Q: What does r2SCAN+U+rVV10 give for the (10-17) surface of molysite (FeCl3) [R-3] (ending in Cl over Cl and Fe)?
A: The local magnetic moment of the topmost Fe atoms is 3.90 μ_B.

Task: estimate the r²SCAN result for the (110) face of orthorhombic EuGe2 [No. 65] (terminated by a half-occupied layer of Eu over Ge).
Answer: local magnetic moment of the topmost Eu atoms 6.85 μ_B

Task: estimate the r2SCAN+U result for the (010) surface of LiLa4NiO8 [Cmmm] (ending in 2 O over 2 La).
Answer: local magnetic moment of the topmost Ni atoms 0.86 μ_B

Q: What does r²SCAN give for the (111) face of tetragonal Ir2MnCr [No. 123] (terminated by Ir2MnCr over Ir2MnCr)?
A: The local magnetic moment of the topmost Mn atoms is 3.79 μ_B and the local magnetic moment of the topmost Cr atoms is 3.17 μ_B.

Q: What does r2SCAN+rVV10 give for the (0001) surface of Zn2GaCr3Te8 [R-3m] (ending in half a plane of Ga over Zn)?
A: The local magnetic moment of the topmost Cr atoms is 3.13 μ_B.

Q: What does r2SCAN+rVV10 give for the (101) surface of Bi2MnSe4 [C2/m] (ending in Se over Se and Se)?
A: The local magnetic moment of the topmost Mn atoms is 4.30 μ_B.

Task: estimate the r²SCAN result for the (110) face of cubic IrFe3 [No. 225] (terminated by IrFe3 over IrFe3).
Answer: local magnetic moment of the topmost Fe atoms 3.16 μ_B and local magnetic moment of the topmost Ir atoms 0.87 μ_B

Q: What does r²SCAN give for the (100) face of monoclinic RhSr8Si2O14 [No. 5] (terminated by O over O and Sr)?
A: The local magnetic moment of the topmost Rh atoms is 0.53 μ_B.

Q: What does r²SCAN give for the (001) face of orthorhombic Mn3Si [No. 59] (terminated by 2 Mn over Si)?
A: The local magnetic moment of the topmost Mn atoms is 3.72 μ_B.

Task: estimate the r²SCAN result for the (010) face of orthorhombic AlGa2Co [No. 63] (terminated by Al over 2 Ga).
Answer: local magnetic moment of the topmost Co atoms 0.83 μ_B

Task: estimate the r²SCAN result for the (100) face of tetragonal Ti2ON [No. 123] (terminated by a half-occupied layer of TiO over TiN).
Answer: local magnetic moment of the topmost Ti atoms 0.25 μ_B